Pmc21 InGaN2(100) [wurtzite (11-20)]/R-3m NaN3(11-20) heterojunction | r²SCAN+rVV10 with HSE06 band edges | valence band offset (InGaN2 relative to NaN3) 1.16 eV | conduction band offset (InGaN2 relative to NaN3) -2.48 eV
P-4m2 AlInAs2(001) [zincblende (100)]/P63/mmc YCuO2(11-22) heterojunction, lattice match 3 | r²SCAN+rVV10 with HSE06 band edges | valence band offset (AlInAs2 relative to YCuO2) 1.60 eV | conduction band offset (AlInAs2 relative to YCuO2) -0.934 eV